r2SCAN gives rhombohedral PbCdTi2O6 (space group R-3) a magnetization M of 0.00 Bohr magnetons per atom.
PBE gives Ti2ON (space group R-3m) a ρ_calc of 5.31 g/cm³, a cohesive energy of 6.85 eV per atom and a total DOS at the Fermi energy of 0.44 per eV per atom.
r2SCAN gives NaTi2O4 (space group I-4m2) a ρ_calc of 3.96 g/cm³, a formation energy with respect to competing phases of 178 meV atom⁻¹, a cohesive energy of 5.97 eV per atom and a total DOS at the Fermi energy of 0.22 per eV per atom.
r²SCAN+rVV10 gives orthorhombic La2TeS2 (space group Immm) a ρ_calc of 4.36 g/cm³, a formation energy with respect to competing phases of 105 meV atom⁻¹ and a cohesive energy of 5.65 eV per atom.
r²SCAN+rVV10 gives cubic Nb6SnAs (space group Pm-3) a ρ_calc of 8.85 g/cm³, a formation energy with respect to competing phases of 49 meV atom⁻¹, a cohesive energy of 6.23 eV per atom and a total DOS at the Fermi energy of 1.04 per eV per atom.
r2SCAN predicts that RuZnSn4 (space group I4/mcm) has a ρ_calc of 8.48 g/cm³, a formation energy with respect to competing phases of 32 meV atom⁻¹, a cohesive energy of 3.54 eV per atom and a total DOS at the Fermi energy of 0.24 per eV per atom.
r2SCAN gives tetragonal TlRaLaF6 (space group I4mm) an ε∞ of 2.58, a wavenumber of the softest optical phonon of 42 cm⁻¹ and a highest phonon frequency of 367 cm⁻¹.
r2SCAN predicts that monoclinic Tl4BeO2F2 (space group C2) has a ρ_calc of 8.32 g/cm³, a formation energy with respect to competing phases of 101 meV atom⁻¹ and a cohesive energy of 3.79 eV per atom.
r²SCAN+rVV10 gives orthorhombic SrAu2GeS4 (space group I222) a formation enthalpy of -0.80 eV per atom.
r²SCAN+rVV10 predicts that cubic perovskite CsCaF3 (space group Pm-3m) has a ρ_calc of 4.22 g/cm³, a formation energy with respect to competing phases of -12 meV atom⁻¹ and a cohesive energy of 4.92 eV per atom.
LDA gives trigonal MgCd3Zn2S6 (space group P3m1) (remark: doubtful: it includes the strain energy of another functional's geometry) a formation enthalpy of -0.85 eV per atom.
LDA predicts that B2NP (space group P-4m2) has a formation enthalpy of -0.49 eV per atom.